Crystal	Symmetry	System	Functional	Specific surface energy [J/m2]
K6SrBr8	Fm-3m	(110) face	r2SCAN	0.2